DFT results

When YbBi2 (No. 63) is calculated with r2SCAN+rVV10, the heat of formation is -0.65 eV atom⁻¹. We ran DFT (r2SCAN) on BaZnSn (No. 194) and found that its crystal density is 5.61 g/cm3, its energy above the lowest-energy combination of other phases is -28 meV per atom, its cohesive energy of the solid is 2.89 eV atom⁻¹ and its electronic density of states at the Fermi level N(EF) is 0.16 per eV per atom.